[PBEsol] Al4SiGeS10 (P1): formation energy = -0.76 eV per atom
[r2SCAN+U] hexagonal perovskite Ba3Cr2WO9: formation energy = -2.82 eV per atom
[BEEF-vdW] Sc3In3HfSe8 (R-3m): formation energy = -1.24 eV per atom
[r2SCAN] K2Zn3SnP4 (Cm): formation energy = -0.46 eV per atom
[r2SCAN+rVV10] C8H10Br2MnN4O2 (C2/c): formation energy = -0.35 eV per atom
[HSE06] In4N3P (P3m1) (remark: doubtful: it includes the strain energy of another functional's geometry): formation energy = 0.11 eV per atom
[r2SCAN] LiB (P63/mmc): formation energy = -0.22 eV per atom
[rVV10] CePt (Cmcm): formation energy = -1.11 eV per atom; vs expt.: formation enthalpy -207.6 kJ/mol (298 K, high temperature calorimetry)
[r2SCAN] NiRhS4 (P2_1/c): formation energy = -0.45 eV per atom
[r2SCAN] VNi6Al3 (P2_1/m): formation energy = -0.45 eV per atom
[r2SCAN] BaZnGa (P-1): formation energy = -0.39 eV per atom
[r2SCAN+rVV10] Hf2TaS3Se3 (R3) (remark: doubtful: it includes the strain energy of another functional's geometry): formation energy = -1.47 eV per atom